Computed values

[PBEsol] Ba2ZrPdO6 (#225): unit-cell volume (40 atoms) = 538.2 Å³, volume per atom = 13.45 Å³
[PBEsol] VPd2Au (R-3m): conventional cell volume (hexagonal axes, 12 atoms) = 177.3 Å³, volume per atom = 14.78 Å³